{"compound": "tetragonal Be4SiC3", "space_group": "P-4m2, #115", "method": "time-dependent r²SCAN", "energy of the dominant peak in the electron energy-loss spectrum from time-dependent DFT [eV]": 22.6}
{"compound": "triclinic LiSi11B6", "space_group": "P-1, #2", "method": "time-dependent r²SCAN", "energy of the dominant peak in the electron energy-loss spectrum from time-dependent DFT [eV]": 17.3}
{"compound": "CaO (quicklime)", "method": "time-dependent r²SCAN", "energy of the dominant peak in the electron energy-loss spectrum from time-dependent DFT [eV]": 37.2}